At the r²SCAN level, hexagonal Mg3RhCu2In3 (space group P-62m) shows an In 5p electron count per atom (filled states) of 2.8 and a centroid of the occupied In 5p PDOS (EF = 0) of -3.21 eV.

According to r²SCAN, Y6Rh5Ga (space group Immm) has a Ga 4p electron count per atom (filled states) of 2.3 and a centroid of the occupied Ga 4p PDOS (EF = 0) of -2.25 eV.

At the r²SCAN level, CoRhPt (space group C2/m) shows a Co 3d electron count per atom (filled states) of 7.6, a centroid of the occupied Co 3d PDOS (EF = 0) of -3.11 eV, a Rh 4d electron count per atom (filled states) of 8.3, a centroid of the occupied Rh 4d PDOS (EF = 0) of -2.78 eV, a Pt 5d electron count per atom (filled states) of 9.0 and a centroid of the occupied Pt 5d PDOS (EF = 0) of -3.62 eV.

According to r2SCAN+rVV10, rhombohedral SrMg3I8 (space group R-3m) has an I 5p electron count per atom (filled states) of 5.7 and an iodine 5p band centre (filled states only, valence band top at zero) of -1.41 eV.